| formula | space group | system | method | remark | result |
|---|---|---|---|---|---|
| CdAl4As4Se | R3m | Sm on Cd's site, in the growth that favours it most | r2SCAN with HSE06 band edges | further charges may be stable | defect formation energy of the +1 charge state for EF at the valence band edge 0.55 eV; defect formation energy of the 0 charge state for EF at the valence band edge 2.65 eV; defect formation energy of the -1 charge state for EF at the valence band edge 4.65 eV |
| magnesium dicarbide (MgC2) | No. 136 | - | TASK | - | calculated band gap Eg 3.1 eV |
| ordered Hf0.5Ti0.5Au | No. 99 | - | r²SCAN | - | magnitude of the Ti spin magnetic moment with spin-orbit coupling 0.46 Bohr magnetons |
| MgCrIn5 | P4/mmm | - | r²SCAN | - | plasma frequency 5.34 eV; root mean square (RMS) electron velocity on the Fermi surface 8.03 ×10⁵ m/s; interconnect figure of merit ρλ 14.9 ×10⁻¹⁶ Ω m²; lowest free-carrier plasma energy 5.19 eV; maximum plasma energy ħω_p 5.61 eV; resistivity–mean free path product along the best axis 13.5 ×10⁻¹⁶ Ω m² |
| Fe7Ti3O15 | No. 9 | - | r2SCAN+U | - | average QTAIM atomic volume of Fe 8.4 Å^3; average QTAIM atomic volume of Ti 7.0 Å^3; average QTAIM atomic volume of O 12.0 Å^3 |
| Bi2MnCl8 | C2/m | - | r2SCAN+U+rVV10 | - | opposite-spin valence band edge below the VBM 0.78 eV; opposite-spin conduction band edge above the CBM 0.03 eV |
| Ag2SeO4 | I-42m | - | r²SCAN | - | effective mass of conduction electrons within the a–b plane 0.35 m_e; electron effective mass along the c axis 0.48 m_e |
| LaNi4Ge | No. 65 | - | GGA-PBEsol | - | electronic DOS in a window of about ±0.2 eV centered on the Fermi energy 0.657 states/eV per atom |